DFT results

| Crystal | Space group | Method | Remark | Result |
|---|---|---|---|---|
| NaScTe2 | R-3m | r²SCAN+rVV10 | - | energy required to release Te as the elemental solid 2.52 eV per Te atom; relative mass loss Δm/m0 for the first Te removal step 19.7 % |
| NaCaYTe3 | P3m1 | DFT-r2SCAN | the crystal is unstable | energy required to release Te as the elemental solid 2.80 eV per Te atom |